Computed values

Q: What does r2SCAN give for Sc4PtSnO in Cmcm?
A: The absorptive part ε_2 of the interband dielectric function averaged from 800 to 2500 nm is 26.

Q: What does r2SCAN's bands fitted to HSE06's (with spin-orbit coupling) give for In₂S₃ in P3₁12, no. 151 (temperature: 300, bands: hse06, carriers: electrons, doping: 19)?
A: The energy gap E_g of the band structure used, at the HSE06+SOC level is 1.76 eV.

Task: estimate the r2SCAN result for Hf₃Ni₂Cu in Cmmm, no. 65.
Answer: ε″ (interband, 3 eV) 8.9 and ε″ (interband, 5 eV) 12

Task: estimate the r2SCAN+U result for Ca₃WO₆ in R3, no. 146.
Answer: bulk elastic modulus 119 GPa

Q: What does r2SCAN+rVV10 give for the Ag (001)/Mg-terminated KMgF₃ (001) (cubic perovskite type) interface?
A: The separation between the metal and substrate slabs is 2.71 Å.

Q: What does r2SCAN give for PdAg₂Au in F-43m, no. 216?
A: The formation energy is -0.1 eV atom⁻¹.

Q: What does r2SCAN+rVV10 with HSE06 band edges give for P63/mmc MoTe2(0001) on P312 SrGeTeO6(0001)?
A: The valence band step from SrGeTeO₆ to MoTe₂ is 1.16 eV and the conduction band step from SrGeTeO₆ to MoTe₂ is -2.88 eV.

Task: estimate the r2SCAN result for Sc₂Ni₉In in R-3m, no. 166.
Answer: ω_p 3.12 eV, square root of the mean-square Fermi velocity 2.38 ×10⁵ m/s, ρ_0 × λ 14.3 ×10⁻¹⁶ Ω m², ħω_p,min 2.23 eV, maximum plasma frequency 3.48 eV and ρλ product along the best axis 12.2 ×10⁻¹⁶ Ω m²

Task: estimate the r2SCAN+rVV10 result for Hg₂BeTe₃ in Cmc2₁, no. 36.
Answer: B/G 2.45, longitudinal wave velocity 3.18 km/s, shear wave velocity 1.64 km/s, average acoustic velocity 1.83 km/s, T_Debye 176 K and theoretical minimum κ_L 0.37 W/mK

Task: estimate the r2SCAN result for Sr₄ScHO₅ in R-3m, no. 166.
Answer: computed smallest valence-to-conduction band separation at the same k-point 2.06 eV

Q: What does r2SCAN give for Hf9InSn2 in P4/mmm?
A: The Sn 5s orbital occupancy per atom is 1.2, the occupied Sn 5s band centre relative to E_F is -8.51 eV, the Sn 5p orbital occupancy per atom is 3.0 and the occupied Sn 5p band centre relative to E_F is -3.37 eV.

Task: estimate the r2SCAN result for Ba2PdH2S10O34 in P-1.
Answer: Ba 5p orbital occupancy per atom 6.0, barium 5p band centre (filled states only, valence band top at zero) -10.73 eV, Pd 4d orbital occupancy per atom 8.5, palladium 4d band centre (filled states only, valence band top at zero) -1.15 eV, H 1s orbital occupancy per atom 0.3 and hydrogen 1s band centre (filled states only, valence band top at zero) -9.61 eV

Q: What does r2SCAN+rVV10 give for C₈H₈N₈S₂Zn in P-1, no. 2?
A: The Zn 3d orbital occupancy per atom is 9.9, the zinc 3d band centre (filled states only, valence band top at zero) is -5.38 eV, the C 2p orbital occupancy per atom is 2.5, the carbon 2p band centre (filled states only, valence band top at zero) is -5.58 eV, the N 2p orbital occupancy per atom is 3.5 and the nitrogen 2p band centre (filled states only, valence band top at zero) is -4.81 eV.

Q: What does r2SCAN+U give for YTi(PO₄)₂ in C2, no. 5?
A: The stiffness coefficient c11 is 93.6 GPa, the stiffness coefficient c12 is 16.8 GPa, the stiffness coefficient c13 is 51.9 GPa, the stiffness coefficient c22 is 181 GPa, the stiffness coefficient c23 is 95.9 GPa and the stiffness coefficient c33 is 162 GPa.

Q: What does r2SCAN give for Ir₂Sn₃ in C2/c, no. 15?
A: The ε″ (interband, 0.5 eV) is 19, the ε″ (interband, 0.75 eV) is 24, the ε″ (interband, 1 eV) is 25, the ε″ (interband, 1.25 eV) is 18, the ε″ (interband, 1.5 eV) is 20 and the ε″ (interband, 2 eV) is 16.

Task: estimate the r2SCAN+U result for KSn₂MoF₈ in P-1, no. 2.
Answer: total magnetic moment per atom 0.2 μ_B/atom